Computed values

At the DFT-PBEsol level, tetragonal LaNiPt2 (space group P4/mmm) shows a cell volume of 68.44 Å³, a number of atoms in the cell of 4 and a volume per atom of 17.11 Å³.